rhombohedral V-Cu-Be compound VCuBe4 (R-3m, #166) | r2SCAN | magnetic moment 0.00 μB per formula unit
Zr5N3 (C2/c) | r2SCAN | magnetic moment 0.00 μB per formula unit
CuBeAlS3 (C222) | PBE | magnetic moment 0.00 μB per formula unit
rhombohedral thallium praseodymium telluride TlPrTe2 (R-3m, #166) | r2SCAN (remark: 4f moments left out) | magnetic moment 0.00 μB per formula unit